DFT results

r2SCAN+rVV10 run on Br2IU (space group Cmcm) finished: nearest neighbours (U–Br) = 3.05 Å, nearest neighbours (U–I) = 3.16 Å
r2SCAN run on AgBaSScSe2 (space group Cmcm) finished: nearest neighbours (Ag–S) = 2.50 Å, nearest neighbours (Ag–Se) = 2.57 Å, nearest neighbours (Sc–S) = 2.75 Å, nearest neighbours (Ba–S) = 3.16 Å
r2SCAN run on GdFeO3-type BiO3Rh finished: nearest neighbours (Rh–O) = 2.05 Å, nearest neighbours (Bi–O) = 2.22 Å
r2SCAN+rVV10 run on Na2PSSe2 (space group C2/m) finished: nearest neighbours (P–S) = 2.03 Å, nearest neighbours (P–Se) = 2.18 Å, nearest neighbours (Na–S) = 2.88 Å
r2SCAN run on S3ScTb (space group Pnma) finished: nearest neighbours (Sc–S) = 2.53 Å, nearest neighbours (Tb–S) = 2.74 Å
r2SCAN+rVV10 run on Na2SrP2S6·8H2O (space group C2/c) finished: nearest neighbours (H–O) = 0.98 Å, nearest neighbours (P–S) = 2.01 Å, nearest neighbours (Na–O) = 2.32 Å, nearest neighbours (Sr–O) = 2.57 Å
r2SCAN+rVV10 run on C4H8CuN2O6 (space group P21/c) finished: nearest neighbours (N–H) = 1.02 Å, nearest neighbours (H–C) = 1.10 Å, nearest neighbours (C–O) = 1.24 Å, nearest neighbours (Cu–O) = 1.95 Å
r2SCAN run on AlRu4Zr3 (space group Pmmm) finished: nearest neighbours (Zr–Ru) = 2.68 Å, nearest neighbours (Ru–Al) = 2.73 Å
r2SCAN run on As12Ni16Y5Zr3 (space group P-62m) finished: nearest neighbours (Ni–As) = 2.26 Å, nearest neighbours (Zr–As) = 2.65 Å, nearest neighbours (Y–As) = 2.94 Å
r2SCAN run on Ag15Y2Zn2 (space group R-3m) finished: nearest neighbours (Ag–Ag) = 2.72 Å, nearest neighbours (Zn–Zn) = 2.78 Å, nearest neighbours (Y–Ag) = 3.30 Å
r2SCAN+rVV10 run on BiZnO2F (space group P4mm) finished: nearest neighbours (Zn–F) = 1.94 Å, nearest neighbours (Zn–O) = 2.03 Å, nearest neighbours (Bi–O) = 2.23 Å